Calculated properties

With HSEsol, we obtain for MoTi (space group Pm-3m, cubic) a unit cell volume of 30.29 Å³ and a number of formula units Z of 1. Calculations on NaS7W3 (space group P1, triclinic) with r²SCAN+rVV10 yield a unit cell volume of 1033 Å³ and a number of atoms in the cell of 44. With BEEF-vdW, we obtain for alpha-MnMoO4 (space group C2/m) a unit cell volume (Z = 8) of 717.1 Å³. Calculations on GePd2Sc (space group Cmcm, orthorhombic) with r2SCAN yield a unit cell volume (16 atoms) of 265.1 Å³.